crystal & space group & theory & remark & result \\
\hline
TiZnCu$_{2}$S$_{4}$ & I$\bar{4}$2m & HSE06 + SOC & - & undoped electrical conductivity over relaxation time along the a axis at 900 K 0.00059 ×10¹⁸ per Ω m s; intrinsic c-axis conductivity normalised by the relaxation time τ at 900 K 0.00012 ×10¹⁸ per Ω m s \\
PrPt3B & P4mm & r²SCAN + SOC & The undoped crystal's own electrons and holes change the coefficient by 10 μV/K or more up to 10²¹ per cm³ at 300 K, up to 10²¹ at 600 K and up to 10²¹ at 900 K, and the second set's often at heavier doping and lower temperature too. Those values, of which some even have their sign reversed, hang on the overlap, and on giving electrons and holes the same relaxation time. r2SCAN can close a real gap. In the DFT code and without spin-orbit coupling, HSE06 gives these bands no gap & electrical conductivity per relaxation time σ/τ of the undoped material at 300 K 280 ×10¹⁸ per Ω m s; electrical conductivity per relaxation time σ/τ of the undoped material at 600 K 280 ×10¹⁸ per Ω m s; electrical conductivity per relaxation time σ/τ of the undoped material at 900 K 280 ×10¹⁸ per Ω m s \\
rhombohedral Al$_{4}$C$_{3}$ & R$\bar{3}$m & r²SCAN + SOC & - & electrical conductivity per relaxation time σ/τ of the undoped material at 900 K 0.00054 ×10¹⁸ per Ω m s \\
AgZn2GaSe4 & Pm & HSE06 + SOC & - & σ$_{3}$/τ (undoped, 300 K) 2.5e-05 ×10¹⁸ per Ω m s; σ$_{3}$/τ (undoped, 600 K) 0.013 ×10¹⁸ per Ω m s; σ$_{3}$/τ (undoped, 900 K) 0.14 ×10¹⁸ per Ω m s \\
SnAlAgS$_{4}$ & Imma & HSE06 + SOC & - & undoped electrical conductivity over relaxation time along the a axis at 900 K 0.0021 ×10¹⁸ per Ω m s; conductivity-to-relaxation-time ratio (undoped, b direction, 900 K) 0.0019 ×10¹⁸ per Ω m s; intrinsic c-axis conductivity normalised by the relaxation time τ at 900 K 0.0020 ×10¹⁸ per Ω m s \\
YAuSn & P63mc & HSE06 + SOC & - & electrical conductivity per relaxation time σ/τ of the undoped material at 300 K 48 ×10¹⁸ per Ω m s; electrical conductivity per relaxation time σ/τ of the undoped material at 600 K 50 ×10¹⁸ per Ω m s; electrical conductivity per relaxation time σ/τ of the undoped material at 900 K 53 ×10¹⁸ per Ω m s \\
ordered Ge$_{0.1875}$Si$_{0.8125}$ & P1 & HSE06 + SOC & - & largest principal value of the undoped σ/τ tensor at 600 K 0.00035 ×10¹⁸ per Ω m s; largest principal value of the undoped σ/τ tensor at 900 K 0.021 ×10¹⁸ per Ω m s; σ/τ (no doping, second principal direction, T = 600 K) 0.00034 ×10¹⁸ per Ω m s; σ/τ (no doping, second principal direction, T = 900 K) 0.021 ×10¹⁸ per Ω m s; σ$_{3}$/τ (undoped, 600 K) 0.00032 ×10¹⁸ per Ω m s; σ$_{3}$/τ (undoped, 900 K) 0.019 ×10¹⁸ per Ω m s \\
PdNdKO$_{3}$ & C2/m & r²SCAN + SOC & The undoped crystal's own electrons and holes change the coefficient by 10 μV/K or more up to 10¹⁸ per cm³ at 600 K and up to 10²⁰ at 900 K, and the second set's often at heavier doping and lower temperature too. Those values, of which some even have their sign reversed, hang on the gap, and on giving electrons and holes the same relaxation time. r2SCAN usually makes a gap too narrow. In the DFT code and without spin-orbit coupling, HSE06 gives these bands a gap of 2.35 eV & largest principal value of the undoped σ/τ tensor at 600 K 0.027 ×10¹⁸ per Ω m s; largest principal value of the undoped σ/τ tensor at 900 K 0.67 ×10¹⁸ per Ω m s; σ/τ (no doping, second principal direction, T = 600 K) 0.00029 ×10¹⁸ per Ω m s; σ/τ (no doping, second principal direction, T = 900 K) 0.0058 ×10¹⁸ per Ω m s; σ$_{3}$/τ (undoped, 600 K) 0.00013 ×10¹⁸ per Ω m s; σ$_{3}$/τ (undoped, 900 K) 0.0029 ×10¹⁸ per Ω m s \\
ZnSr$_{2}$AsP & Cmc2$_{1}$ & r²SCAN + SOC & - & undoped electrical conductivity over relaxation time along the a axis at 600 K 0.00010 ×10¹⁸ per Ω m s; undoped electrical conductivity over relaxation time along the a axis at 900 K 0.0081 ×10¹⁸ per Ω m s; conductivity-to-relaxation-time ratio (undoped, b direction, 600 K) 3.5e-05 ×10¹⁸ per Ω m s; conductivity-to-relaxation-time ratio (undoped, b direction, 900 K) 0.0022 ×10¹⁸ per Ω m s; intrinsic c-axis conductivity normalised by the relaxation time τ at 600 K 4.9e-05 ×10¹⁸ per Ω m s; intrinsic c-axis conductivity normalised by the relaxation time τ at 900 K 0.0037 ×10¹⁸ per Ω m s \\
Ag$_{2}$BaSiTe$_{2}$Se$_{2}$ & C2 & HSE06 + SOC & - & largest principal value of the undoped σ/τ tensor at 600 K 0.00039 ×10¹⁸ per Ω m s; largest principal value of the undoped σ/τ tensor at 900 K 0.015 ×10¹⁸ per Ω m s; σ/τ (no doping, second principal direction, T = 600 K) 0.00028 ×10¹⁸ per Ω m s; σ/τ (no doping, second principal direction, T = 900 K) 0.010 ×10¹⁸ per Ω m s; σ$_{3}$/τ (undoped, 600 K) 0.00026 ×10¹⁸ per Ω m s; σ$_{3}$/τ (undoped, 900 K) 0.0093 ×10¹⁸ per Ω m s \\
Sn$_{2}$AgAs$_{3}$ & Cc & HSE06 + SOC & - & largest principal value of the undoped σ/τ tensor at 300 K 1.1 ×10¹⁸ per Ω m s; largest principal value of the undoped σ/τ tensor at 600 K 3.6 ×10¹⁸ per Ω m s; largest principal value of the undoped σ/τ tensor at 900 K 7.0 ×10¹⁸ per Ω m s; σ/τ (no doping, second principal direction, T = 300 K) 0.35 ×10¹⁸ per Ω m s; σ/τ (no doping, second principal direction, T = 600 K) 1.4 ×10¹⁸ per Ω m s; σ/τ (no doping, second principal direction, T = 900 K) 3.1 ×10¹⁸ per Ω m s \\